When orthorhombic Sn4Cu4Tm3 [No. 71] is calculated with r²SCAN, the interband ε2 (0.5 eV) is 34, the interband ε2 (0.75 eV) is 23, the interband ε2 (1 eV) is 18, the interband ε2 (1.25 eV) is 16, the interband ε2 (1.5 eV) is 23 and the interband ε2 (2 eV) is 17.
We ran r²SCAN on orthorhombic GaScGe [No. 63] and found that its interband ε2 (0.5 eV) is 75, its interband ε2 (0.75 eV) is 56, its interband ε2 (1 eV) is 39, its interband ε2 (1.25 eV) is 28, its interband ε2 (1.5 eV) is 24 and its interband ε2 (2 eV) is 21.